DFT results

RuMgCe(310) surface (space group C2/m) / the study of adsorption in the RPA (on RPBE's orbitals and structures) / E_top − E_other for CO (RPA, most favorable other site): 0.25 eV